Simulation summary

We ran PBE on TiTaRu2 (P4/mmm, No. 123) and found that its density of electronic states g(E) within roughly 0.2 eV on either side of the Fermi level is 0.769 states/eV per atom and its average Fermi velocity is 3.484 10⁵ m/s.
We ran AM05 on TaMoCO (P3m1, No. 156) (lattice fixed to that of TaMoCN) and found that its density of electronic states g(E) within roughly 0.2 eV on either side of the Fermi level is 0.504 states/eV per atom and its average Fermi velocity is 4.146 10⁵ m/s.
When the FePdSi4 (11-20) surface (R-3m, No. 166) (5.6 Å thick film) is calculated with LDA, the density of electronic states g(E) within roughly 0.2 eV on either side of the Fermi level is 0.435 states/eV per atom.
When Ag3Sn (Pm-3m) is calculated with BLYP (remark: doubtful), the density of electronic states g(E) within roughly 0.2 eV on either side of the Fermi level is 0.323 states/eV per atom.